Calculated properties

At the r2SCAN+rVV10 level, NiAl(110) [Pm-3m] on SnO<sub>2</sub>(110) [P4<sub>2</sub>/mnm], fit 2 (remark: this method failed a lab check: work of separation) shows a separation work of 1.62 J/m^2.
At the r2SCAN+rVV10 level, Pm-3m HoRh(110) on Fm-3m GeTe(110) (remark: this method failed a lab check: work of separation) shows a separation work of 2.14 J/m^2.